Simulation summary

- CuGaSnTe4 (I-4), temperature: 300: Boltzmann equation in PET-MAD, on a structure that the potential relaxed and DFT didn't κ_C/(κ_P + κ_C) at 300 K (phonon BTE, ML potential) 0.78 %, four-phonon scattering fraction for heat-carrying phonons at 300 K (BTE, MLIP) 9.3 %, phonon mean-free-path at a normalised accumulated thermal conductivity of 0.5 at 300 K (Peierls–Boltzmann equation, ML interatomic potential) 99.9 nm, lattice thermal conductivity κ_a at 300 K (Boltzmann transport, ML potential) 4.59 W/(m K), b-axis lattice thermal conductivity at 300 K (machine-learned interatomic potential, phonon BTE) 4.59 W/(m K), c-axis lattice thermal conductivity at 300 K from the Boltzmann transport equation with a machine-learned potential 5.65 W/(m K)
- spinel Sc2MgTe4, temperature: 300: Boltzmann equation in PET-MAD, on a structure that the potential relaxed and DFT didn't κ_C/(κ_P + κ_C) at 300 K (phonon BTE, ML potential) 3.93 %, four-phonon scattering fraction for heat-carrying phonons at 300 K (BTE, MLIP) 7.3 %, phonon mean-free-path at a normalised accumulated thermal conductivity of 0.5 at 300 K (Peierls–Boltzmann equation, ML interatomic potential) 84.9 nm, lattice thermal conductivity κ_a at 300 K (Boltzmann transport, ML potential) 4.19 W/(m K), b-axis lattice thermal conductivity at 300 K (machine-learned interatomic potential, phonon BTE) 4.19 W/(m K), c-axis lattice thermal conductivity at 300 K from the Boltzmann transport equation with a machine-learned potential 4.19 W/(m K)
- Li2CuSb (F-43m), temperature: 300: Boltzmann equation in PET-MAD, on a structure that the potential relaxed and DFT didn't κ_C/(κ_P + κ_C) at 300 K (phonon BTE, ML potential) 4.79 %, four-phonon scattering fraction for heat-carrying phonons at 300 K (BTE, MLIP) 27.0 %, phonon mean-free-path at a normalised accumulated thermal conductivity of 0.5 at 300 K (Peierls–Boltzmann equation, ML interatomic potential) 14.9 nm, lattice thermal conductivity κ_a at 300 K (Boltzmann transport, ML potential) 4.55 W/(m K), b-axis lattice thermal conductivity at 300 K (machine-learned interatomic potential, phonon BTE) 4.55 W/(m K), c-axis lattice thermal conductivity at 300 K from the Boltzmann transport equation with a machine-learned potential 4.55 W/(m K)
- ZnGeN2 (P-4m2), temperature: 300, grain: 20: Boltzmann equation in PET-MAD, on a structure that the potential relaxed and DFT didn't κ_C/(κ_P + κ_C) at 300 K (phonon BTE, ML potential) 0.15 %, four-phonon scattering fraction for heat-carrying phonons at 300 K (BTE, MLIP) 3.3 %, phonon mean-free-path at a normalised accumulated thermal conductivity of 0.5 at 300 K (Peierls–Boltzmann equation, ML interatomic potential) 214.8 nm, lattice thermal conductivity κ_a at 300 K (Boltzmann transport, ML potential) 75.82 W/(m K), b-axis lattice thermal conductivity at 300 K (machine-learned interatomic potential, phonon BTE) 75.82 W/(m K), c-axis lattice thermal conductivity at 300 K from the Boltzmann transport equation with a machine-learned potential 63.93 W/(m K)